When CoIrCuGe (F-43m) is calculated with r2SCAN, the unsigned on-site spin magnetic moment (Co, w/ SOC) is 1.45 μ_B.
When Zr2Ti3Bi2 (C2/m) is calculated with r2SCAN, the unsigned on-site spin magnetic moment (Ti, w/ SOC) is 1.04 μ_B.
When SrCoAuP (P4/nmm) is calculated with r2SCAN, the unsigned on-site spin magnetic moment (Co, w/ SOC) is 0.67 μ_B.
When FeIr₂Pt (P2/m) is calculated with r2SCAN, the unsigned on-site spin magnetic moment (Fe, w/ SOC) is 3.33 μ_B.
We ran r²SCAN+rVV10 on LaPaTe4 (P21/m) and found that its unsigned on-site spin magnetic moment (Pa, w/ SOC) is 0.85 μ_B.
We ran r2SCAN on CuSbBO₅ (C2/c) and found that its unsigned on-site spin magnetic moment (Cu, w/ SOC) is 0.65 μ_B.
We ran r2SCAN on CoPt₁₂Ga₃ (P4/mmm) and found that its unsigned on-site spin magnetic moment (Co, w/ SOC) is 2.40 μ_B and its net spin moment with SOC is 3.36 μB per formula unit.
When Co3Ni12Ir (P4/mmm) is calculated with r2SCAN, the unsigned on-site spin magnetic moment (Co, w/ SOC) is 2.04 μ_B, the unsigned on-site spin magnetic moment (Ir, w/ SOC) is 0.65 μ_B and the net spin moment with SOC is 15.22 μB per formula unit.
We ran r2SCAN on Hf₅TiFe₆ (Immm) and found that its unsigned on-site spin magnetic moment (Fe, w/ SOC) is 0.85 μ_B.
When Ba₂Yb(BO₃)₂Cl (P2₁/m) is calculated with r2SCAN, the unsigned on-site spin magnetic moment (Yb, w/ SOC) is 0.86 μ_B and the net spin moment with SOC is 0.92 μB per formula unit.
We ran r²SCAN+U on Li₂CaNpF₈ (C2) and found that its unsigned on-site spin magnetic moment (Np, w/ SOC) is 2.49 μ_B and its net spin moment with SOC is 2.87 μB per formula unit.
When NiRh2IrAl4 (R-3m) is calculated with r2SCAN, the unsigned on-site spin magnetic moment (Ni, w/ SOC) is 0.51 μ_B, the unsigned on-site spin magnetic moment (Rh, w/ SOC) is 0.23 μ_B and the net spin moment with SOC is 1.09 μB per formula unit.
When Li₆Eu₅Sn₉ (Cmcm) is calculated with r2SCAN, the unsigned on-site spin magnetic moment (Eu, w/ SOC) is 6.84 μ_B and the net spin moment with SOC is 7.22 μB per formula unit.
We ran r2SCAN on Ag₆PtF₁₂ (R3̄) and found that its unsigned on-site spin magnetic moment (Ag, w/ SOC) is 0.21 μ_B and its net spin moment with SOC is 1.95 μB per formula unit.
We ran r²SCAN+U on Ra3MnTa2O9 (P-3m1) and found that its unsigned on-site spin magnetic moment (Mn, w/ SOC) is 4.30 μ_B.
When VFe₁₄Ir (Cmmm) is calculated with r2SCAN, the unsigned on-site spin magnetic moment (V, w/ SOC) is 1.92 μ_B, the unsigned on-site spin magnetic moment (Fe, w/ SOC) is 2.78 μ_B, the unsigned on-site spin magnetic moment (Ir, w/ SOC) is 0.67 μ_B and the net spin moment with SOC is 35.35 μB per formula unit.
When TlMnH₂Cl₈ (C2/m) is calculated with r²SCAN+U+rVV10, the unsigned on-site spin magnetic moment (Mn, w/ SOC) is 3.76 μ_B.
We ran r²SCAN+rVV10 on Fr₂PuO₃ (Cmc2₁) and found that its unsigned on-site spin magnetic moment (Pu, w/ SOC) is 3.05 μ_B.
When La₂GdAuO₆ (P1̄) is calculated with r2SCAN, the unsigned on-site spin magnetic moment (Gd, w/ SOC) is 6.84 μ_B.
When HfZr3Nb8 (R3m) is calculated with r2SCAN, the unsigned on-site spin magnetic moment (Zr, w/ SOC) is 0.17 μ_B and the net spin moment with SOC is 1.78 μB per formula unit.
When Ac₂MnIrO₈ (P1̄) is calculated with r²SCAN+U, the unsigned on-site spin magnetic moment (Mn, w/ SOC) is 2.63 μ_B and the unsigned on-site spin magnetic moment (Ir, w/ SOC) is 0.40 μ_B.
We ran r2SCAN on GdTl3 (Pm-3m) and found that its unsigned on-site spin magnetic moment (Gd, w/ SOC) is 7.17 μ_B.
When V₆GaSn (Pm3̄) is calculated with r2SCAN, the unsigned on-site spin magnetic moment (V, w/ SOC) is 1.34 μ_B.
When K₂UTe₃O₁₂ (R3̄m) is calculated with r2SCAN, the unsigned on-site spin magnetic moment (U, w/ SOC) is 0.87 μ_B.